Calculated properties

## Sc2N (R-3m)
PET-OMat-S (machine-learned potential) results
unit cell volume (hexagonal axes, Z = 3): 145.3 Å³
volume per atom: 16.15 Å³

## RuNaO₃ (P2₁/m)
LDA results
remark: doubtful
unit cell volume (10 atoms): 113.1 Å³